Computed values

crystal  symmetry  functional  remark  result
Cs2RbAg2GaS4  P21/c  r2SCAN+rVV10  -  net magnetic moment per f.u. 0.00 μB
Ca3Si2P4  No. 14  DFT-r2SCAN  -  net magnetic moment 0.00 μB per formula unit
Al2MoO6  No. 136  DFT-HSE06  -  total magnetic moment 0.00 μB/formula unit
RbCaCl3  R-3c  r2SCAN+rVV10  -  magnetic moment 0.00 μB/formula unit
Ba8Sr7Bi8In8VO48  No. 1  DFT-PBEsol  the magnetic order is undecided  net magnetic moment 0.53 μB per formula unit
Ni3RhGe4  No. 11  DFT-r2SCAN  -  magnetic moment 0.00 μB/formula unit
Ti3Pb  No. 223  DFT (LDA)  -  total magnetic moment 0.00 μB per formula unit
CaLaSnSbO7  Imma  DFT-r2SCAN  -  total spin moment 0.00 μB/formula unit